HfPtS4 (I4_1md) by PBEsol -> volume of the conventional unit cell 480.7 Å³, number of formula units Z 4
Li2LaBiTe4 (P2/m) by BEEF-vdW -> volume of the conventional unit cell 251.0 Å³, number of formula units Z 1, volume per atom 31.38 Å³
Li2NaZnF6 (Fm-3m) by r2SCAN+SOC -> conventional cell volume 517.0 Å³, number of atoms in the cell 40, volume per atom 12.92 Å³
Li5NbO4 (C2/c) by r²SCAN -> unit cell volume (Z = 8) 687.2 Å³
K2Na2STe (P4mm) by PBEsol+D3(BJ) -> cell volume V 166.7 Å³, number of formula units Z 1
Zr2BBi (P63/mmc) by PBEsol -> volume of the unit cell 154.6 Å³, number of atoms in the cell 8
silicon pyrophosphate (SiP2O7) (P6_3/m) by LDA -> volume of the unit cell 223.1 Å³, number of atoms in the cell 20, volume per atom 11.15 Å³
SnSi7C8 (R3m) by r²SCAN -> unit cell volume (hexagonal axes) 528.1 Å³, number of formula units Z 3
NaPb2IO6 (Pa-3) by r²SCAN -> unit cell volume 578.4 Å³, number of formula units Z 4, volume per atom 14.46 Å³
SrTl2As2 (R-3m) by r²SCAN -> conventional cell volume (hexagonal axes, Z = 3) 454.2 Å³
Li4CeTl3 (Im-3m) by PBE -> unit cell volume 361.3 Å³, number of formula units Z 2
Ba4YZnRuMoO12 (Pmmn) by r2SCAN+U+rVV10 -> unit cell volume (Z = 2) 554.0 Å³
Sc4SnO (C2/c) by r²SCAN -> unit cell volume 465.1 Å³, number of formula units Z 4
orthorhombic PdSe2 (Pbca) by rVV10 -> unit cell volume 254.4 Å³, number of formula units Z 4
V3Cr3Si2 (Pmm2) by r²SCAN -> unit cell volume (8 atoms) 96.00 Å³
Li2AgBiF6 (R3) by PBEsol -> cell volume (hexagonal axes, 30 atoms) 360.1 Å³
Ti3AuAl2 (Cmmm) by EAM (force field) -> unit cell volume 211.6 Å³, number of atoms in the cell 12
CaSnO2(OH)2 (P21/c) by r2SCAN+rVV10 -> volume of the unit cell (Z = 2) 163.0 Å³
Nb2Ni5 (Ibam) by r²SCAN -> volume of the unit cell (Z = 4) 350.6 Å³
MnNi2Pt (P4/mmm) by r²SCAN -> volume of the unit cell (4 atoms) 50.20 Å³, volume per atom 12.55 Å³
C2H6Br3InSe (Pnma) by r2SCAN+rVV10 -> unit-cell volume (Z = 4) 916.2 Å³
BZO (BaZrO3) (I4/mcm) by r²SCAN -> volume of the unit cell 297.4 Å³, number of atoms in the cell 20
nickel metavanadate (NiV2O6) (P-1) by r2SCAN+U -> cell volume V 293.5 Å³, number of formula units Z 3
Pd2Al (I4/mmm) by r²SCAN -> unit cell volume (Z = 2) 86.04 Å³
MgScAlS4 (Imma) by PBEsol -> unit cell volume (Z = 4) 550.9 Å³
CuAgN2C2O2 (C2/m) by LDA -> unit-cell volume (16 atoms) 214.1 Å³
calcite-type scandium borate by r²SCAN -> conventional cell volume (hexagonal axes, 30 atoms) 300.6 Å³, volume per atom 10.02 Å³
ordered MoSi0.5Ge0.5 (Cmmm) by PET-OMat-S (machine-learned potential) -> volume of the unit cell (8 atoms) 121.5 Å³
NbMoGe2 (Imm2) by HSE06 -> cell volume V (Z = 2) 133.8 Å³
In2Ga2Se3Te (Cm) by HSE06+D3(BJ) -> volume of the conventional unit cell 433.7 Å³, number of formula units Z 2, volume per atom 27.10 Å³
In5N2PAs2 (Cm) by SG4 -> conventional cell volume (Z = 2) 432.0 Å³, volume per atom 21.60 Å³
Ba4Pd2CuAuP4 (Imm2) by PET-OMat-S (machine-learned potential) -> volume of the unit cell 599.9 Å³, number of formula units Z 2